1. cadmium mercury zinc sulfide CdHg2ZnS4 in P3m1, No. 156: r2SCAN cell volume V 193.5 Å³, number of atoms in the cell 8, volume per atom 24.19 Å³